Y2RhSn2 in C2/m was studied in DFT (r2SCAN), where its ε_2^inter(3 eV) equals 11 and its ε_2^inter(5 eV) equals 8.8. HfZrSi₄ in Amm2, no. 38 was studied in DFT (r2SCAN), where its ε_2^inter(3 eV) equals 20 and its ε_2^inter(5 eV) equals 15. Within DFT (r2SCAN), L21 LuAu₂In is found to have an ε_2^inter(3 eV) of 5.1 and an ε_2^inter(5 eV) of 7.0. Within DFT (r2SCAN), CaMn₂Si₂C in P4/mmm, no. 123 is found to have an ε_2^inter(3 eV) of 13 and an ε_2^inter(5 eV) of 7.7. Within DFT (r2SCAN), Sr₂AgHg in Amm2, no. 38 is found to have an ε_2^inter(0.5 eV) of 72, an ε_2^inter(0.75 eV) of 54, an ε_2^inter(1 eV) of 33, an ε_2^inter(1.25 eV) of 19, an ε_2^inter(1.5 eV) of 13 and an ε_2^inter(2 eV) of 6.8. Within DFT (r2SCAN), Hf₆IrSn₂ in P6̄2m, no. 189 is found to have an ε_2^inter(3 eV) of 12 and an ε_2^inter(5 eV) of 10. Within DFT (r2SCAN), Sr2CaRh4Sb3 in P-4m2 is found to have an ε_2^inter(0.5 eV) of 43, an ε_2^inter(0.75 eV) of 34, an ε_2^inter(1 eV) of 33, an ε_2^inter(1.25 eV) of 20, an ε_2^inter(1.5 eV) of 12 and an ε_2^inter(2 eV) of 14. Within DFT (r2SCAN), δ-Ni₅Ga₃ is found to have an ε_2^inter(3 eV) of 8.7 and an ε_2^inter(5 eV) of 11.